Calculated properties

ScTa2C3 (P-3m1) was studied in r2SCAN, where its energy given off on taking up solid Mg equals 0.00 eV per Mg atom and its mass that the first step takes up as Mg equals 0.0 %.